- Y2Ni6AlTl3 in C2/m, +3% biaxial strain in the (100) plane: r2SCAN longest center-to-vertex distance in the Tl coordination polyhedron 2.957 angstrom, lattice strain perpendicular to the (100) planes -3.641 %